Simulation summary

crystal & symmetry & system & theory & result \\
\hline
cubic magnesia & #225 & interstitial Ag atom (Ag$_{i}$) & r²SCAN with HSE06 band edges & (0/-1) charge transition level above the VBM 6.30 eV; (0/-1) charge transition level below the CBM 0.24 eV \\
Na2Cu(CO3)2·3H2O & P21/c & - & r²SCAN+U+rVV10 & mean atomic spin moment of copper including its induced spin density 1 μ_B \\
orthorhombic AlGaOs & #43 & - & r2SCAN & theoretical E$_{g}$ (direct) 1.19 eV \\
tetragonal B$_{2}$InRh$_{5}$Sc$_{2}$ & #127 & - & r2SCAN & shear modulus G 94.6 GPa; Young's modulus (Y) 245 GPa; Poisson's ratio 0.30; mass per unit volume 8.91 g cm⁻³; B 200 GPa; universal elastic anisotropy index 0.03 \\
orthorhombic O$_{5}$Sc$_{2}$Sr$_{2}$ & #46 & - & DD-r²SCANH with spin-orbit coupling & bandgap difference (lowest direct − fundamental, DD-r2SCANH) 0.00 eV \\
rhombohedral AsGe$_{2}$Sc$_{4}$Se & #166 & - & r2SCAN & V/N 20.8 Å³ per atom \\
monoclinic Ag$_{3}$RbS$_{2}$ & #12 & - & r2SCAN & maximum phonon frequency 275 cm-1; mean vibrational frequency 116 cm-1; Θ$_{D}$ from the first moment of the phonon DOS 222 K; largest phonon DOS gap 37 cm-1; vibrational zero-point energy 21.5 meV atom⁻¹; gravimetric heat capacity at constant volume (298 K) 0.305 J g⁻¹ K⁻¹ \\
tetragonal PtRu$_{2}$Ta & #123 & - & r2SCAN & interband contribution to ε$_{2}$ at 3 eV 31; interband contribution to ε$_{2}$ at 5 eV 12 \\
hexagonal Fe$_{3}$ScSi$_{2}$ & #191 & - & r2SCAN & largest atomic magnetic moment 2.21 μ_B; μ_0M_s 0.00 T; Fermi-level spin polarization magnitude 0.00 %; energy gain of the FM state over the most stable alternative spin configuration -81 meV per magnetic atom \\
A15 Mo$_{3}$Sn & #223 & 600 K & r2SCAN & cubic-to-harmonic force ratio in percent at classical thermal displacements 16; percentage contribution of four-phonon processes to the scattering of heat-carrying phonons 7; coherence contribution to lattice thermal conductivity in percent 4 \\
orthorhombic Mo$_{5}$Nb$_{6}$V & #71 & - & r2SCAN & mean Bader basin volume V$_{Bader}$ of Nb 15.6 Å3; mean Bader basin volume V$_{Bader}$ of V 13.1 Å3; mean Bader basin volume V$_{Bader}$ of Mo 18.6 Å3 \\
cubic FeMnNbTa & #216 & - & r2SCAN & theoretical band gap including spin-orbit coupling 0.00 eV \\